SmPt2Ge2 in P4/nmm by r²SCAN => volume of the unit cell 191.0 Å³, number of atoms in the cell 10
monoclinic NaICl$_6$ in C2/c, No. 15 by r2SCAN+rVV10 => unit cell volume (32 atoms) 871.7 Å³, volume per atom 27.24 Å³